Calculated properties

| Crystal | Space group | Method | Result |
|---|---|---|---|
| Ge3N4 | Cmmm | r2SCAN meta-GGA | cell volume 144.5 Å³; number of formula units Z 2; volume per atom 10.32 Å³ |
| Ca2N | R-3m | DFT (PBE) | volume of the conventional unit cell (hexagonal axes) 213.2 Å³; number of formula units Z 3; volume per atom 23.69 Å³ |
| SnGeO2 | P4mm | DFT-LDA | conventional cell volume 59.46 Å³; number of formula units Z 1 |
| Zr2CoGa3 | Cm | r2SCAN meta-GGA | unit cell volume (Z = 2) 199.8 Å³ |
| Au5SiSb | P4/mmm | DFT-LDA | unit-cell volume (Z = 1) 125.0 Å³ |
| NbVMo2B4 | Amm2 | DFT (PBEsol) | unit cell volume (Z = 2) 162.0 Å³ |
| RbNaZnS2 | C2/c | r2SCAN+D3(BJ) | unit cell volume 496.0 Å³; number of formula units Z 4 |
| Ti4In3B2 | P4/mmm | r2SCAN meta-GGA | unit-cell volume (18 atoms) 283.0 Å³ |
| AgBiTi2O6 | Cm | r2SCAN meta-GGA | unit cell volume 481.2 Å³; number of formula units Z 4 |
| CaMg3Zn2Bi4 | C2/m | r2SCAN+rVV10 | cell volume (20 atoms) 543.2 Å³ |
| CaGe2S2 | P-3m1 | r2SCAN+rVV10 | cell volume 336.0 Å³; number of atoms in the cell 15 |
| Mn3V9Si4 | Pm-3m | MACE-MPA-0 (machine-learned potential) | unit cell volume (Z = 1) 197.3 Å³ |
| CoNi7 | Fm-3m | r2SCAN meta-GGA | conventional cell volume 338.2 Å³; number of atoms in the cell 32; volume per atom 10.57 Å³ |
| Ca3Cu2In4 | C2/m | r2SCAN meta-GGA | unit cell volume (Z = 2) 434.7 Å³ |
| ilmenite-type ZnSnO3 | - | DFT (PBE) | volume of the unit cell (hexagonal axes, Z = 6) 362.1 Å³ |
| BaCdS2 | P3121 | HSEsol | volume of the unit cell (12 atoms) 360.4 Å³ |
| TiAgGe | I4/mmm | PET-OMat-S (machine-learned potential) | unit cell volume (Z = 4) 205.5 Å³ |
| cubic InN | - | HSE06 hybrid DFT | volume of the conventional unit cell 123.9 Å³; number of formula units Z 4 |
| Zn6S5Te | Cm | Stillinger-Weber (force field) | unit cell volume 514.1 Å³; number of formula units Z 2; volume per atom 21.42 Å³ |
| U2Co2Al | P4/mbm | r2SCAN meta-GGA | cell volume V 171.8 Å³; number of formula units Z 2 |
| B2 ZrRu | Pm-3m | PBE+D3 | volume of the unit cell 33.90 Å³; number of atoms in the cell 2 |
| HgWO4 | Pnc2 | r2SCANh | unit-cell volume (Z = 2) 154.1 Å³ |
| TaN | P-62m | DFT (PBEsol) | conventional cell volume (Z = 3) 67.27 Å³ |
| Sr6CoRu2O12 | C2/m | r2SCAN+U | volume of the conventional unit cell (42 atoms) 578.8 Å³ |